DFT (r2SCAN) run on SrPd4SbP2 (P4/mmm) finished: formation energy relative to the convex hull = 39 meV/atom, cohesive energy of the solid = 4.15 eV/atom, DOS(EF) = 0.46 per eV per atom, unrenormalised electronic heat capacity coefficient = 8.56 mJ/(mol K²), calculated density = 7.87 g/cm^3, formation energy per atom including spin-orbit coupling = -0.703 eV/atom
DFT (r2SCAN) run on tetragonal La6YIn (P4/mmm, #123) finished: formation energy relative to the convex hull = 27 meV/atom, cohesive energy of the solid = 3.93 eV/atom, DOS(EF) = 0.99 per eV per atom, unrenormalised electronic heat capacity coefficient = 18.64 mJ/(mol K²), calculated density = 6.14 g/cm^3
DFT (r2SCAN) run on Pd8Ge2Se (C2/m) finished: formation energy relative to the convex hull = 25 meV/atom, cohesive energy of the solid = 4.29 eV/atom, DOS(EF) = 0.33 per eV per atom, unrenormalised electronic heat capacity coefficient = 8.5 mJ/(mol K²), calculated density = 10.5 g/cm^3
DFT (r2SCAN) run on rhombohedral Ag6CrF12 (R-3, #148) finished: formation energy relative to the convex hull = 0.0 meV/atom, cohesive energy of the solid = 3.32 eV/atom, DOS(EF) = 0.28 per eV per atom, unrenormalised electronic heat capacity coefficient = 12.5 mJ/(mol K²), calculated density = 5.65 g/cm^3